DFT results

La6PdAg5 (space group Cmmm) by r²SCAN => energy above hull 21 meV/atom, cohesive energy 3.85 eV/atom, states at Fermi level 0.81 per eV per atom, unenhanced Sommerfeld coefficient 22.8 mJ/(mol K²), density 7.51 g/cm³
Ag7Sc (space group Fm-3m) by r²SCAN => energy above hull 107 meV/atom, cohesive energy 3.02 eV/atom, states at Fermi level 0.29 per eV per atom, unenhanced Sommerfeld coefficient 5.52 mJ/(mol K²), density 9.33 g/cm³
Y2Cu2B2CN (space group P4mm) by r²SCAN => energy above hull 65 meV/atom, cohesive energy 5.83 eV/atom, states at Fermi level 0.22 per eV per atom, unenhanced Sommerfeld coefficient 4.16 mJ/(mol K²), density 6.00 g/cm³
Fe2CaAs2 (space group I4/mmm) by r²SCAN => energy above hull 7 meV/atom, cohesive energy 4.01 eV/atom, states at Fermi level 0.11 per eV per atom, unenhanced Sommerfeld coefficient 1.30 mJ/(mol K²), density 5.39 g/cm³; vs observed: Sommerfeld coefficient = 5.4 mJ/(mol K²) (single crystal, relaxation calorimetry)
AlAuPd2 (space group P4/mmm) by r²SCAN => energy above hull 48 meV/atom, cohesive energy 4.39 eV/atom, states at Fermi level 0.18 per eV per atom, unenhanced Sommerfeld coefficient 1.68 mJ/(mol K²), density 12 g/cm³, formation energy with spin-orbit coupling -0.596 eV/atom
B11 AgZr (space group P4/nmm) by r²SCAN => energy above hull 44 meV/atom, cohesive energy 4.36 eV/atom, states at Fermi level 0.32 per eV per atom, unenhanced Sommerfeld coefficient 1.50 mJ/(mol K²), density 8.14 g/cm³
Cu3AsSe4 (space group P-43m) by r²SCAN => energy above hull 9 meV/atom, cohesive energy 3.27 eV/atom, states at Fermi level 0.32 per eV per atom, unenhanced Sommerfeld coefficient 5.92 mJ/(mol K²), density 5.63 g/cm³; vs observed: Cu3AsSe4 (sphalerite): density = 5.61 g/cm³ (experimental)
BiPt2Te (space group P-3m1) by r²SCAN+rVV10 => energy above hull 91 meV/atom, cohesive energy 4.55 eV/atom, states at Fermi level 0.47 per eV per atom, unenhanced Sommerfeld coefficient 4.40 mJ/(mol K²), density 12.85 g/cm³, formation energy with spin-orbit coupling -0.150 eV/atom
Ti5HfN5 (space group C2/m) by r²SCAN => energy above hull 36 meV/atom, cohesive energy 6.69 eV/atom, states at Fermi level 0.50 per eV per atom, unenhanced Sommerfeld coefficient 13.0 mJ/(mol K²), density 6.84 g/cm³, formation energy with spin-orbit coupling -1.806 eV/atom
GaAuBr5 (space group C2/c) by r²SCAN+rVV10 => energy above hull 47 meV/atom, cohesive energy 2.58 eV/atom, states at Fermi level 0.05 per eV per atom, unenhanced Sommerfeld coefficient 0.84 mJ/(mol K²), density 5.08 g/cm³, formation energy with spin-orbit coupling -0.533 eV/atom
Co2NiPd6 (space group Fmmm) by r²SCAN => energy above hull 0.0 meV/atom, cohesive energy 4.33 eV/atom, states at Fermi level 0.80 per eV per atom, unenhanced Sommerfeld coefficient 17.10 mJ/(mol K²), density 10.93 g/cm³
Ba2IrO4 (space group I41/acd) by r²SCAN => energy above hull 12 meV/atom, cohesive energy 5.35 eV/atom, states at Fermi level 0.33 per eV per atom, unenhanced Sommerfeld coefficient 5.39 mJ/(mol K²), density 8.16 g/cm³, formation energy with spin-orbit coupling -2.150 eV/atom
Zr2NiSrN4 (space group Cmcm) by r²SCAN => energy above hull 18 meV/atom, cohesive energy 5.94 eV/atom, states at Fermi level 0.14 per eV per atom, unenhanced Sommerfeld coefficient 2.56 mJ/(mol K²), density 6.16 g/cm³
YScCu (space group Pnma) by r²SCAN => energy above hull 0.0 meV/atom, cohesive energy 4.20 eV/atom, states at Fermi level 0.66 per eV per atom, unenhanced Sommerfeld coefficient 4.68 mJ/(mol K²), density 4.91 g/cm³
AgLa5Si3 (space group P-62m) by r²SCAN => energy above hull 91 meV/atom, cohesive energy 4.62 eV/atom, states at Fermi level 0.41 per eV per atom, unenhanced Sommerfeld coefficient 8.73 mJ/(mol K²), density 5.85 g/cm³
PtIrMg2 (space group P4/mmm) by r²SCAN => energy above hull 38 meV/atom, cohesive energy 4.67 eV/atom, states at Fermi level 0.34 per eV per atom, unenhanced Sommerfeld coefficient 3.16 mJ/(mol K²), density 12.05 g/cm³, formation energy with spin-orbit coupling -0.584 eV/atom
Zn2Cu4Sc3 (space group C2/m) by r²SCAN => energy above hull 61 meV/atom, cohesive energy 3.65 eV/atom, states at Fermi level 0.63 per eV per atom, unenhanced Sommerfeld coefficient 13.50 mJ/(mol K²), density 5.95 g/cm³
SmPm2CeN4 (space group P2/m) by r²SCAN => energy above hull 2 meV/atom, states at Fermi level 0.51 per eV per atom, unenhanced Sommerfeld coefficient 9.60 mJ/(mol K²), density 8.09 g/cm³, net moment without the 4f moments of Pm and Sm 0.48 μB per formula unit
Cr3GeC2 (space group P63/mmc) by r²SCAN => energy above hull 15 meV/atom, cohesive energy 4.95 eV/atom, states at Fermi level 0.65 per eV per atom, unenhanced Sommerfeld coefficient 9.12 mJ/(mol K²), density 6.41 g/cm³
Sn4GaAu3Ba2 (space group P-4m2) by r²SCAN => energy above hull 0.0 meV/atom, cohesive energy 3.64 eV/atom, states at Fermi level 0.40 per eV per atom, unenhanced Sommerfeld coefficient 9.3 mJ/(mol K²), density 8.88 g/cm³, formation energy with spin-orbit coupling -0.622 eV/atom
Al2Ag5Sr (space group Immm) by r²SCAN => energy above hull 96 meV/atom, cohesive energy 3.04 eV/atom, states at Fermi level 0.41 per eV per atom, unenhanced Sommerfeld coefficient 7.76 mJ/(mol K²), density 6.87 g/cm³
CuBiAgO4 (space group Imma) by r²SCAN => energy above hull 94 meV/atom, cohesive energy 3.59 eV/atom, states at Fermi level 0.09 per eV per atom, unenhanced Sommerfeld coefficient 1.47 mJ/(mol K²), density 7.72 g/cm³, formation energy with spin-orbit coupling -0.604 eV/atom
ZrNi2Sn2 (space group P4/nmm) by r²SCAN => energy above hull 287 meV/atom, cohesive energy 4.55 eV/atom, states at Fermi level 0.41 per eV per atom, unenhanced Sommerfeld coefficient 4.85 mJ/(mol K²), density 8.26 g/cm³, formation energy with spin-orbit coupling -0.248 eV/atom
Rh3MgCa2As4 (space group P-4m2) by r²SCAN => energy above hull 129 meV/atom, cohesive energy 4.18 eV/atom, states at Fermi level 0.57 per eV per atom, unenhanced Sommerfeld coefficient 13.4 mJ/(mol K²), density 6.31 g/cm³